DFT results

## Cu2In2Se3S (C2)
DFT-r2SCAN results
electron-phonon coupling λ with 0.05 holes per atom in r2SCAN: 0.12
logarithmic mean energy of the phonons that couple with 0.05 holes per atom in r2SCAN: 9.2 meV
superconducting temperature by anisotropic theory with 0.05 holes per atom in r2SCAN: 0.0 K
superconducting temperature with 0.05 holes per atom in r2SCAN: 0.0 K